Computed values

Compound & Space group & Functional & Result \\
\hline
Ti2VMoC4 & P2/m, No. 10 & HSE06 & D(E) averaged from about 0.2 eV below to about 0.2 eV above EF 0.310 states/eV per atom \\
Ag4ZnIn & P4/mmm, No. 123 & r2SCAN & reflectivity at 450 nm 64 %; reflectivity at 550 nm 68 %; reflectivity at 633 nm 77 %; reflectivity at 650 nm 80 % \\
Mg4YSc3Ir2 & Amm2, No. 38 & PET-OMAD-S (machine-learned potential) & lowest ω_opt(Γ) (< 0 if imaginary) 97.53 1/cm \\
BaCa4Rh & C2/c, No. 15 & r2SCAN & μ_0M_s 0.037 T; spin polarization of the density of states at the Fermi level 3 % \\